Simulation summary

[TM] MgSn₃N₄ [Pm3̄m]: unit cell volume (8 atoms) = 101.8 Å³, volume per atom = 12.72 Å³
[optB86b-vdW] NaSnN [P6₃mc]: unit cell volume = 106.4 Å³, number of formula units Z = 2, volume per atom = 17.73 Å³
[r²SCAN+U] Ba₂Ce₂O₅ [Pbam]: unit cell volume = 355.9 Å³, number of formula units Z = 2, volume per atom = 19.77 Å³
[r²SCAN+rVV10] LaIBr [P6₃mc]: unit cell volume (6 atoms) = 222.3 Å³
[vdW-DF-cx] Sc₄Te₃I₂ [P3̄m1]: unit cell volume = 247.3 Å³, number of atoms in the cell = 9, volume per atom = 27.48 Å³
[GGA-PBEsol] Ti₅Ta₄Pt [P4/mmm]: unit cell volume = 164.9 Å³, number of atoms in the cell = 10
[HSE] Al₅Ga₃As₆Sb₂ [Cm]: unit cell volume = 779.6 Å³, number of formula units Z = 2
[r²SCAN] Cs₂CoClF₅ [I4mm] (remark: doubtful: the run may have ended in a false, metastable or unconverged electronic or spin state): unit cell volume = 386.3 Å³, number of atoms in the cell = 18
[MACE-MPA-0 (machine-learned potential)] YScTe [P4/nmm]: unit cell volume (Z = 2) = 150.3 Å³
[r²SCAN+rVV10] Ga2SnO3 [P2/m]: unit cell volume = 962.6 Å³, number of formula units Z = 12, volume per atom = 13.37 Å³
[MACE-MPA-0 (machine-learned potential)] FeMo2Mn [F-43m]: unit cell volume = 224.3 Å³, number of formula units Z = 4, volume per atom = 14.02 Å³
[r²SCAN] ZrVO₃(PO₄) [R3̄]: unit cell volume (hexagonal axes, 240 atoms) = 3703 Å³
[GGA-PBEsol] Mg₄CdBeS₆ [P2/m]: unit cell volume = 203.7 Å³, number of atoms in the cell = 12
[r²SCAN] Ta₂CoB₂ [P4/mbm]: unit cell volume (10 atoms) = 111.7 Å³
[r²SCAN+rVV10] AmCdBi₂ [I4/mmm]: unit cell volume = 453.9 Å³, number of atoms in the cell = 16, volume per atom = 28.37 Å³
[r²SCAN+rVV10] Ta2NS2 [P-3m1]: unit cell volume = 79.85 Å³, number of formula units Z = 1